First-principles data

## Pd₇Ni₂Sn₂Sb (P3̄m1)
DFT (PBEsol) results
volume of the unit cell (12 atoms): 181.9 Å³
volume per atom: 15.16 Å³

## GeSiC₂ (P6̄m2)
PBE+D3(BJ) results
volume of the unit cell: 57.74 Å³
number of formula units Z: 1

## Zr₂RuZn (P4/mmm)
r²SCAN+D3(BJ)-ATM results
volume of the unit cell: 70.78 Å³
number of formula units Z: 1

## MgY₂MnB (P4/mmm)
HSE06 hybrid DFT results
volume of the unit cell: 112.8 Å³
number of formula units Z: 1